Computed values

Ca<sub>2</sub>Ni<sub>6</sub>P<sub>3</sub> in P-62m, #189 by r²SCAN => convex hull distance ΔE<sub>hull</sub> 53 meV per atom, energy of cohesion 4.54 eV per atom, DOS at the Fermi level 0.40 per eV per atom, unrenormalised electronic heat capacity coefficient 10.4 mJ/(mol K²), D<sub>calc</sub> 5.67 g cm⁻³
Fr<sub>2</sub>AgBr<sub>4</sub> in I4/mmm, #139 by r²SCAN+rVV10 => convex hull distance ΔE<sub>hull</sub> 28 meV per atom, DOS at the Fermi level 0.45 per eV per atom, unrenormalised electronic heat capacity coefficient 7.42 mJ/(mol K²), D<sub>calc</sub> 5.55 g cm⁻³, formation energy per atom including spin-orbit coupling -1.311 eV per atom
Y2NiIrB2N2 in P-4m2 by r²SCAN => convex hull distance ΔE<sub>hull</sub> 0.0 meV per atom, energy of cohesion 6.55 eV per atom, DOS at the Fermi level 0.32 per eV per atom, unrenormalised electronic heat capacity coefficient 6.08 mJ/(mol K²), D<sub>calc</sub> 8.25 g cm⁻³, formation energy per atom including spin-orbit coupling -1.296 eV per atom
Ba<sub>4</sub>SnSb in I4<sub>1</sub>/amd, #141 by r²SCAN => convex hull distance ΔE<sub>hull</sub> 25 meV per atom, energy of cohesion 3.24 eV per atom, DOS at the Fermi level 0.33 per eV per atom, unrenormalised electronic heat capacity coefficient 4.62 mJ/(mol K²), D<sub>calc</sub> 4.53 g cm⁻³, formation energy per atom including spin-orbit coupling -0.920 eV per atom
Rh<sub>2</sub>NiAl in P4/mmm, #123 by r²SCAN => convex hull distance ΔE<sub>hull</sub> 24 meV per atom, energy of cohesion 5.35 eV per atom, DOS at the Fermi level 0.88 per eV per atom, unrenormalised electronic heat capacity coefficient 8.32 mJ/(mol K²), D<sub>calc</sub> 9.47 g cm⁻³
YZrMn17 in P1 by r²SCAN => convex hull distance ΔE<sub>hull</sub> 54 meV per atom, energy of cohesion 3.40 eV per atom, DOS at the Fermi level 0.55 per eV per atom, unrenormalised electronic heat capacity coefficient 24.9 mJ/(mol K²), D<sub>calc</sub> 6.14 g cm⁻³
YSc2Zn in Immm by r²SCAN => convex hull distance ΔE<sub>hull</sub> 48 meV per atom, energy of cohesion 3.59 eV per atom, DOS at the Fermi level 1.06 per eV per atom, unrenormalised electronic heat capacity coefficient 9.96 mJ/(mol K²), D<sub>calc</sub> 4.26 g cm⁻³
Sc<sub>4</sub>AuAsTe<sub>2</sub> in P2/m, #10 by r²SCAN => convex hull distance ΔE<sub>hull</sub> 96 meV per atom, energy of cohesion 4.60 eV per atom, DOS at the Fermi level 0.65 per eV per atom, unrenormalised electronic heat capacity coefficient 12.24 mJ/(mol K²), D<sub>calc</sub> 6.27 g cm⁻³, formation energy per atom including spin-orbit coupling -1.243 eV per atom
Y<sub>8</sub>AuAs<sub>3</sub>Te<sub>4</sub> in R-3m, #166 by r²SCAN+rVV10 => convex hull distance ΔE<sub>hull</sub> 38 meV per atom, energy of cohesion 5.23 eV per atom, DOS at the Fermi level 0.43 per eV per atom, unrenormalised electronic heat capacity coefficient 16.3 mJ/(mol K²), D<sub>calc</sub> 6.33 g cm⁻³, formation energy per atom including spin-orbit coupling -1.626 eV per atom
ZrTi<sub>2</sub>Sb in Cmcm, #63 by r²SCAN => convex hull distance ΔE<sub>hull</sub> 0.0 meV per atom, energy of cohesion 4.98 eV per atom, DOS at the Fermi level 0.51 per eV per atom, unrenormalised electronic heat capacity coefficient 4.80 mJ/(mol K²), D<sub>calc</sub> 6.41 g cm⁻³, formation energy per atom including spin-orbit coupling -0.577 eV per atom
La<sub>2</sub>Pt<sub>4</sub>CuSb<sub>3</sub> in P-4m2, #115 by r²SCAN => convex hull distance ΔE<sub>hull</sub> 21 meV per atom, energy of cohesion 5.15 eV per atom, DOS at the Fermi level 0.39 per eV per atom, unrenormalised electronic heat capacity coefficient 9.1 mJ/(mol K²), D<sub>calc</sub> 11.36 g cm⁻³, formation energy per atom including spin-orbit coupling -0.906 eV per atom
Co<sub>3</sub>Pt in P4/mmm, #123 by r²SCAN => convex hull distance ΔE<sub>hull</sub> 89 meV per atom, energy of cohesion 4.99 eV per atom, DOS at the Fermi level 0.75 per eV per atom, unrenormalised electronic heat capacity coefficient 7.08 mJ/(mol K²), D<sub>calc</sub> 12.71 g cm⁻³, formation energy per atom including spin-orbit coupling -0.024 eV per atom
La2IrBr in R-3m by r²SCAN+rVV10 => convex hull distance ΔE<sub>hull</sub> 0.0 meV per atom, energy of cohesion 5.75 eV per atom, DOS at the Fermi level 0.33 per eV per atom, unrenormalised electronic heat capacity coefficient 3.12 mJ/(mol K²), D<sub>calc</sub> 7.77 g cm⁻³, formation energy per atom including spin-orbit coupling -1.351 eV per atom
HfNiRhPd in Pmmm, #47 by r²SCAN => convex hull distance ΔE<sub>hull</sub> 27 meV per atom, energy of cohesion 5.84 eV per atom, DOS at the Fermi level 0.59 per eV per atom, unrenormalised electronic heat capacity coefficient 5.56 mJ/(mol K²), D<sub>calc</sub> 12.74 g cm⁻³, formation energy per atom including spin-orbit coupling -0.705 eV per atom
TiPd<sub>5</sub>Au<sub>6</sub> in Cmmm, #65 by r²SCAN => convex hull distance ΔE<sub>hull</sub> 48 meV per atom, energy of cohesion 4.05 eV per atom, DOS at the Fermi level 0.45 per eV per atom, unrenormalised electronic heat capacity coefficient 12.6 mJ/(mol K²), D<sub>calc</sub> 15.12 g cm⁻³, formation energy per atom including spin-orbit coupling -0.261 eV per atom
Hf2ZrGaN in Cmcm by r²SCAN => convex hull distance ΔE<sub>hull</sub> 5 meV per atom, energy of cohesion 6.35 eV per atom, DOS at the Fermi level 0.49 per eV per atom, unrenormalised electronic heat capacity coefficient 5.75 mJ/(mol K²), D<sub>calc</sub> 10.65 g cm⁻³, formation energy per atom including spin-orbit coupling -1.146 eV per atom